formula  symmetry  case  functional  calculated band gap [eV]  experiment
trigonal Mg6Pd2Ga  P-3m1, trigonal  -  hybrid DFT (HSE06)  0.00  -
tetragonal LaFe4Al8  I4/mmm, tetragonal  at p = 5 GPa  MVS  0.00  -
half-Heusler ScPtSb  F-43m, cubic  -  hybrid DFT (HSE06)  0.96  -
aluminium phosphate-34  -  -  DFT (r2SCAN)  6.53  AlPO4 (phase not stated): optical gap = 8.1 eV
gittinsite (CaZrSi2O7)  -  -  GW (G0W0@r²SCAN)  7.79  -
TiNi5P  P4/mmm  -  DFT (LDA)  0.00  -
Cs2Cu2Cd2Se3S  Cm  +2.25% uniaxial strain along [100]  DFT (LDA)  1.54  -
monoclinic CuInGeSe4  C2, monoclinic  -  DFT (r2SCAN)  1.05  CuInGeSe4 (tetragonal): band gap = 1.3 eV